{"formula": "InAl4P3N2", "sg": "R3m", "xc": "HSE06 hybrid DFT", "density of electronic states g(E) within roughly 0.2 eV on either side of the Fermi level [states/eV per atom]": 0.036}
{"formula": "MoPt3Ni", "sg": "C2/c", "xc": "optPBE-vdW", "density of electronic states g(E) within roughly 0.2 eV on either side of the Fermi level [states/eV per atom]": 0.982}
{"formula": "Sr2CuPbTe4", "sg": "P2/m", "xc": "r2SCAN meta-GGA", "density of electronic states g(E) within roughly 0.2 eV on either side of the Fermi level [states/eV per atom]": 0.569}
{"formula": "(110) HfRuSb surface", "sg": "F-43m", "case": "17.7 Å thick film", "xc": "TM", "density of electronic states g(E) within roughly 0.2 eV on either side of the Fermi level [states/eV per atom]": 1.054}
{"formula": "NbWGe2Si2", "sg": "C2/m", "case": "+1.6% (001) biaxial strain, out-of-plane dimension fixed", "xc": "DFT (PBEsol)", "density of electronic states g(E) within roughly 0.2 eV on either side of the Fermi level [states/eV per atom]": 0.262, "strain-induced change in total energy [meV/atom]": 10.29, "average in-plane normal stress (+ tensile, − compressive) [GPa]": 6.968}
{"formula": "(001) Zr4Al surface", "sg": "I4/m", "case": "4.2 Å thick film", "xc": "HSE06 hybrid DFT", "density of electronic states g(E) within roughly 0.2 eV on either side of the Fermi level [states/eV per atom]": 1.035}
{"formula": "SrAu3Pb", "sg": "P4/nmm", "xc": "GAM", "density of electronic states g(E) within roughly 0.2 eV on either side of the Fermi level [states/eV per atom]": 0.430}
{"formula": "Sc3Ga", "sg": "I4/mmm", "xc": "TPSS", "density of electronic states g(E) within roughly 0.2 eV on either side of the Fermi level [states/eV per atom]": 1.076, "mean Fermi speed [10⁵ m/s]": 1.685}
{"formula": "Fe4Ir", "sg": "I4/m", "xc": "optB86b-vdW", "density of electronic states g(E) within roughly 0.2 eV on either side of the Fermi level [states/eV per atom]": 0.900, "spin polarization near the Fermi level [%]": 11.16, "maximum local spin moment [Bohr magnetons]": 2.550}
{"formula": "SrGaN", "sg": "P4/nmm", "case": "uniaxial [100] strain of -1%", "xc": "DFT (PBEsol)", "density of electronic states g(E) within roughly 0.2 eV on either side of the Fermi level [states/eV per atom]": 0.174, "strain-induced change in total energy [meV/atom]": 0.503, "uniaxial stress σ (positive in tension) [GPa]": -0.903}
{"formula": "(110) Ag5Al2 surface", "sg": "I4/mmm", "case": "8.7 Å thick film", "xc": "r2SCAN meta-GGA", "density of electronic states g(E) within roughly 0.2 eV on either side of the Fermi level [states/eV per atom]": 0.272}
{"formula": "ZrRuCo4", "sg": "F-43m", "xc": "r2SCAN meta-GGA", "density of electronic states g(E) within roughly 0.2 eV on either side of the Fermi level [states/eV per atom]": 0.956, "spin polarization near the Fermi level [%]": -51.02, "maximum local spin moment [Bohr magnetons]": 1.735}
{"formula": "AlTaGe", "sg": "P4/nmm", "case": "keeping the MgTaGe lattice", "xc": "optB88-vdW", "density of electronic states g(E) within roughly 0.2 eV on either side of the Fermi level [states/eV per atom]": 0.507}
{"formula": "Ta4IrRhCo2", "sg": "Amm2", "case": "keeping the Zr4IrRhCo2 lattice", "xc": "r2SCAN meta-GGA", "density of electronic states g(E) within roughly 0.2 eV on either side of the Fermi level [states/eV per atom]": 0.599, "spin polarization near the Fermi level [%]": 21.16, "maximum local spin moment [Bohr magnetons]": 1.762}
{"formula": "Sc2PdSb3", "sg": "P-4m2", "case": "(001) in-plane biaxial strain of -0.75%", "xc": "SCAN", "density of electronic states g(E) within roughly 0.2 eV on either side of the Fermi level [states/eV per atom]": 0.580}
{"formula": "Sn3Ge4C", "sg": "P3m1", "case": "at 3 GPa", "xc": "r2SCAN+D3(BJ)", "density of electronic states g(E) within roughly 0.2 eV on either side of the Fermi level [states/eV per atom]": 0.133}